Formula; Symmetry; Functional; Unit cell volume (Z = 2) [Å³]
In2ZrBr4Cl2; C2/m; r²SCAN+rVV10; 540.0